According to GLLB-SC, trigonal Sn<sub>2</sub>HgZn<sub>3</sub>Te<sub>6</sub> [P3m1] has a calculated E<sub>g</sub> (direct) of 0.652 eV.
According to r2SCAN meta-GGA, Cr2AlSi3 [P4mm] has a calculated energy band gap of 0.0 eV.
According to r2SCAN meta-GGA, tetragonal Hf<sub>2</sub>FeRu [P4/mmm] has a Bader volume averaged over Hf sites of 13.4 Å3, a Bader volume averaged over Fe sites of 17.1 Å3 and a Bader volume averaged over Ru sites of 20.9 Å3.
At the r2SCAN+rVV10 level, RbLaZnSe3 [Cmcm] shows a hole effective mass along the a axis of 0.44 m_0, an effective hole mass parallel to b of 3.1 m_0 and a c-axis hole effective mass of 32 m_0.
According to HSE06 hybrid DFT, orthorhombic K<sub>2</sub>VBr<sub>3</sub>F [Immm] (on the lattice of K2VCl3F) has an average nearest-neighbor distance ⟨d<sub>NN</sub>⟩ of 2.583 angstrom and an average distance from the Br site to the atoms in its nearest-neighbour shell of 2.566 angstrom.
According to r2SCAN+rVV10 shifted to the HSE06 gap, monoclinic Tl<sub>2</sub>InAlSe<sub>4</sub> [C2] has a refractive index n<sub>b</sub> at 589 nm of 2.75, an index of refraction at 9° to the a-axis for a wavelength of 589 nm of 3.07 and a principal refractive index at 589 nm (axis nearly normal to the ab plane) of 3.24.
At the PET-OMat-S (machine-learned potential) level, trigonal Nb<sub>4</sub>CP<sub>2</sub>N [P-3m1] shows a lowest zone-center optical phonon frequency (negative if imaginary) of 104.8 cm^-1.
According to r2SCAN meta-GGA, tetragonal Ca<sub>3</sub>InGa<sub>2</sub> [P4/mmm] has an ε<sub>1</sub> at 633 nm of -12 and an imaginary dielectric function ε<sub>2</sub>(633 nm) of 12.
At the SevenNet-0 (machine-learned potential) level, PtAg2Cu3 [Pmmm] (remark: without LO-TO splitting) shows an ω<sub>max</sub>(Γ) of 188 cm^-1.
According to r2SCAN+rVV10, orthorhombic LaInSnBi [Pmmm] has a CIELAB lightness of 85, an a* (CIELAB colour) of 1, a color parameter b* of 5 and a chroma C* of 5.
According to HSE06 hybrid DFT, InAl3N3P [Pm] (-1.5% biaxial strain in the (001) plane) has a calculated E<sub>g</sub> (direct) of 0.672 eV.
At the r2SCAN+U+rVV10 level, trigonal MnNpI<sub>6</sub> [P-31m] shows a magnetic moment per atom of 0.0 μ_B/atom.
At the r2SCAN+SOC level, trigonal Pd<sub>3</sub>V<sub>2</sub>S<sub>8</sub> [P-3m1] (remark: The undoped crystal's own electrons and holes change the coefficient by 10 μV/K or more up to 10¹⁹ per cm³ at 900 K, and the second set's often at heavier doping and lower temperature too. Those values hang on the gap, and on giving electrons and holes the same relaxation time. r2SCAN usually makes a gap too narrow. HSE06 gives these bands a gap of 1.71 eV) shows an intrinsic a-axis thermopower at 600 K of -522 μV K⁻¹, an intrinsic a-axis thermopower at 900 K of -396 μV K⁻¹, an intrinsic Seebeck coefficient along the c axis at 600 K of -150 μV K⁻¹ and an intrinsic Seebeck coefficient along the c axis at 900 K of -86 μV K⁻¹.
According to r2SCAN+SOC, triclinic C<sub>6</sub>H<sub>8</sub>AgBF<sub>4</sub>N<sub>4</sub> [P-1] has a valence-band spin splitting of 0.00 meV, a spin-splitting coefficient α<sub>VB</sub> of 0.00 eV Å, a spin splitting Δ<sub>CB</sub> of 0.00 meV and a spin-splitting coefficient α for conduction electrons of 0.00 eV Å.
According to r2SCAN meta-GGA, rhombohedral SrTa<sub>3</sub>O<sub>6</sub> [R3m] has a cell parameter a of 12.13 angstrom and a c of 2.826 angstrom.
At the r2SCAN meta-GGA level, orthorhombic CuPdScO<sub>4</sub> [Imma] shows a m*<sub>DOS</sub> (electrons) of 2.3 m_0, a conduction-band effective DOS at room temperature of 8.7e+19 cm^-3, an energy separation to the next conduction band of 0.00 eV, a m<sub>h</sub> of 6.9 m_0, a DOS effective mass m*<sub>DOS</sub> (holes) of 9.3 m_0 and a N<sub>v</sub> at room temperature of 7.1e+20 cm^-3.
At the DFT (PBEsol) level, tetragonal NaTbO<sub>2</sub> [I4<sub>1</sub>/amd] shows a cell parameter a of 4.609 angstrom, a c of 10.27 angstrom, a crystal density of 6.513 g/cc and an average nearest-neighbor distance ⟨d<sub>NN</sub>⟩ of 2.292 angstrom. As measured, it has a = 4.631, c = 10.374 Å (α-LiFeO2 type).
At the r2SCAN with HSE06 band edges level, P on Si's site in CaAlSiO4F [C2/c] (in the growth that favours it most) shows a formation energy with the Fermi level at midgap of 0.31 eV.
At the r2SCAN+rVV10 level, the Ti<sub>2</sub>AlN(0001)/Ru(0001) interface shows an interfacial work of separation of 5.80 J/m2, a minimum distance across the interface d<sub>min</sub> of 2.40 angstrom and a ΔΦ (Ti<sub>2</sub>AlN relative to Ru) of -0.235 eV.
At the r2SCAN meta-GGA level, tetragonal Y<sub>4</sub>Ag<sub>3</sub>Zn [P4/mmm] shows a volume per atom of 24 A^3/atom.
At the PET-OMat-S (machine-learned potential) level, MgO shows an isotropic aggregate V<sub>P</sub> of 9.420 km/s, a polycrystalline shear wave velocity of 5.795 km/s and an elastic-constant Debye temperature T<sub>D</sub> of 894.4 K. When MgO (Fm-3m) is measured, the longitudinal speed of sound is 9.32 km/s (293 K), the transverse speed of sound is 6.01 km/s (periclase) and the Debye temperature is 946 K (limit as T approaches 0 K).
At the r2SCAN+rVV10 level, monoclinic Zn<sub>2</sub>PdCl<sub>8</sub> [C2/m] shows a formation energy from the elements of -1.0 eV per atom.
At the r2SCAN+U level, cubic Cs<sub>3</sub>MoF<sub>6</sub> [Fm-3m] shows a Bader volume averaged over Cs sites of 36.9 Å3, a Bader volume averaged over Mo sites of 12.6 Å3 and a Bader volume averaged over F sites of 17.3 Å3.
According to r2SCAN+rVV10, cubic In<sub>4</sub>SbAs<sub>3</sub> [P-43m] has a formation energy from the elements of -0.3 eV per atom.
At the r2SCAN+SOC level, Hf3ZrBi2P2 [P3m1] shows a volume per atom of 21 A^3/atom.
According to r2SCAN meta-GGA, hexagonal SrCo<sub>3</sub>Si<sub>2</sub> [P6/mmm] (remark: metallic, and in good metals electrons carry most of the heat) has a B/G of 1.65, a speed of longitudinal sound waves of 6.49 km/s, a transverse elastic wave velocity v<sub>t</sub> of 3.76 km/s, an average sound speed v<sub>avg</sub> of 4.17 km/s, a Debye temperature θ<sub>D</sub> of 512 K and a minimum phonon thermal conductivity of 1.3 W/(m K).
According to r2SCAN+U, monoclinic Ba<sub>2</sub>CuZnMn<sub>2</sub>F<sub>14</sub> [C2/c] has an energy above the convex hull of 22 meV atom⁻¹ and a crystal density of 4.94 g/cc.
According to r2SCAN+rVV10, triclinic Li<sub>2</sub>SrNpBr<sub>8</sub> [P-1] has a formation energy from the elements of -1.8 eV per atom.
According to PBEsol+DMFT, tetragonal CoAu<sub>5</sub> [P4/mmm] (+1.5% biaxial strain in the (001) plane) has a highest long-lived on-site d-electron moment in the paramagnetic (PM) phase of 1.763 μB and a maximum short-time (τ = 0) d-shell moment of 1.919 μB.
According to r2SCAN+SOC, electrons in Mg2C3 [C2/m] has a thermopower S with 1e+18 carriers/cm³ at 900 K of -650 μV K⁻¹, a thermopower S with 1e+19 carriers/cm³ at 900 K of -454 μV K⁻¹, a thermopower S with 1e+20 carriers/cm³ at 900 K of -270 μV K⁻¹ and a thermopower S with 1e+21 carriers/cm³ at 900 K of -131 μV K⁻¹.
According to r2SCAN meta-GGA, monoclinic Zr<sub>4</sub>Co<sub>2</sub>In<sub>3</sub>Ga<sub>2</sub> [P2/m] has a 4d orbital population per Zr atom (occupied states) of 3.1, a band center ε_4d − E<sub>F</sub> of occupied Zr states of -2.14 eV, a 3d orbital population per Co atom (occupied states) of 7.8, a band center ε_3d − E<sub>F</sub> of occupied Co states of -2.19 eV, a 5s orbital population per In atom (occupied states) of 1.1 and a band center ε_5s − E<sub>F</sub> of occupied In states of -5.90 eV.
At the DD-r2SCANH level, cubic LiRhO<sub>2</sub> [Fd-3m] shows a calculated energy band gap of 3.3 eV.